First-principles data

rev-vdW-DF2+U gives GdCr2Si2 (No. 139) a density of states N(E) averaged over approximately EF ± 0.2 eV of 0.925 states/eV per atom, a spin polarization near EF of 42.84 % and a maximum local spin moment of 6.894 μB.

r2SCAN gives HfPd5 (Cmmm) a density of states N(E) averaged over approximately EF ± 0.2 eV of 0.358 states/eV per atom.

HSE03 gives TiNb2Mo3(110) surface (No. 123) (thickness t = 4.5 Å) a density of states N(E) averaged over approximately EF ± 0.2 eV of 1.099 states/eV per atom.

r2SCAN predicts that CsIrF6 (No. 166) (+1.5% axial strain along [0001] at fixed cross-section) (remark: doubtful: the average over energy may be far from the value at the Fermi level itself, and can even change the other way) has a density of states N(E) averaged over approximately EF ± 0.2 eV of 0.983 states/eV per atom.

PBEsol predicts that Ti5Zr (No. 38) (cell parameters taken from Ti5Nb) has a density of states N(E) averaged over approximately EF ± 0.2 eV of 1.383 states/eV per atom.

rev-vdW-DF2 predicts that VMoRu (P4/nmm) has a density of states N(E) averaged over approximately EF ± 0.2 eV of 0.749 states/eV per atom.

LDA predicts that YHfFe2CGe2 (No. 8) has a density of states N(E) averaged over approximately EF ± 0.2 eV of 0.515 states/eV per atom.

r2SCAN predicts that CdIn2HfO6 (No. 187) has a density of states N(E) averaged over approximately EF ± 0.2 eV of 0.104 states/eV per atom.